Task: estimate the PBE0 result for SrGe2O5 (P-1).
Answer: magnetic moment per formula unit 0.00 μB

Q: What does r2SCAN+U give for WCu₃O₅ (Pmma, #51)?
A: The magnetic moment per formula unit is 0.00 μB.

Q: What does DFT (PBE) give for Bi2RuAlO6 (P4/mmm) (remark: another spin order may be lower)?
A: The magnetic moment per formula unit is 0.99 μB.

Q: What does r2SCAN meta-GGA give for Nb₇HfBaRb₇O₂₄ (R3m, #160)?
A: The magnetic moment per formula unit is 0.00 μB.

Task: estimate the r2SCAN meta-GGA result for CsNaThF6 (R-3).
Answer: magnetic moment per formula unit 0.00 μB

Q: What does r2SCAN meta-GGA give for Bi₂In₂Na₂Sb₅As (Pm, #6)?
A: The magnetic moment per formula unit is 0.00 μB.

Q: What does PBEsol+SOC give for Al₄Ru₅Mn (P4/mmm, #123) (remark: other calculations of this phase find no net moment)?
A: The magnetic moment per formula unit is 2.21 μB.

Task: estimate the DFT-LDA result for Mn3FeIr12 (Im-3m) (remark: another spin order may be lower).
Answer: magnetic moment per formula unit 6.84 μB